Calculated properties

When orthorhombic Nb2Fe2GeSi (space group Pmc2_1, #26) is calculated with r2SCAN, the volume of the unit cell is 171.8 Å³, the number of formula units Z is 2 and the volume per atom is 14.32 Å³.

We ran r2SCAN on Rh2BeH2 (space group P4/mmm) and found that its volume of the conventional unit cell is 82.70 Å³, its number of atoms in the cell is 10 and its volume per atom is 8.270 Å³.

We ran SevenNet-l3i5 (machine-learned potential) on BaMg2LaNi (space group P4/mmm) and found that its volume of the conventional unit cell is 155.3 Å³ and its number of atoms in the cell is 5.

When wurtzite cadmium sulphide (space group P6_3mc, #186) is calculated with PBEsol+D3, the volume of the conventional unit cell (Z = 2) is 96.82 Å³.

We ran PET-OMat-S (machine-learned potential) on Cd7HgSe7Te (space group P3m1) and found that its unit cell volume is 492.6 Å³ and its number of atoms in the cell is 16.

When trigonal InGaAlP3 (space group P3m1, #156) is calculated with PBE, the volume of the unit cell (6 atoms) is 136.6 Å³.

We ran BEEF-vdW on orthorhombic Li2MgIr3Ni3Ga3 (space group Imm2, #44) and found that its unit cell volume is 313.7 Å³ and its number of atoms in the cell is 24.

We ran PBEsol on orthorhombic Sc3As2S (space group Immm, #71) and found that its conventional cell volume (12 atoms) is 226.9 Å³ and its volume per atom is 18.91 Å³.

We ran r2SCAN+rVV10 on orthorhombic NiVTe5 (space group Cmcm, #63) and found that its unit-cell volume (28 atoms) is 708.1 Å³.

We ran PBE on cubic Co21B6Ge2 (space group Fm-3m, #225) and found that its conventional cell volume (Z = 4) is 1137 Å³.

We ran r2SCAN on hexagonal Co3TaMo4N8 (space group P6_3/mmc, #194) and found that its unit cell volume (Z = 2) is 311.7 Å³.

We ran HSE06 on orthorhombic Ba2PdO3 (space group Immm, #71) and found that its volume of the conventional unit cell (12 atoms) is 208.4 Å³.

We ran AM05 on cubic Rb3TaTe4 (space group I-43m, #217) and found that its unit cell volume is 693.4 Å³ and its number of formula units Z is 2.

When trigonal Ga3SbN3As (space group P3m1, #156) is calculated with r2SCAN+SOC, the unit-cell volume (8 atoms) is 126.9 Å³.

When W3Al (space group Immm) is calculated with PET-OMAD-S (machine-learned potential), the unit cell volume (Z = 2) is 122.9 Å³ and the volume per atom is 15.37 Å³.

We ran r2SCAN+rVV10 on monoclinic Tl3La2BiSe6 (space group C2/m, #12) and found that its volume of the unit cell (24 atoms) is 743.0 Å³.